First-principles data

HgSnF6 [R-3, no. 148] was studied in r2SCAN, where its calculated minimum vertical gap between the valence and conduction bands equals 3.17 eV.

Cd2Hg2ZnTe5 [Cm] was studied in HSE06, where its calculated smallest valence-to-conduction band gap at the same k-point equals 0.888 eV and its hole effective mass (harmonic mean over directions) equals 0.167 mₑ.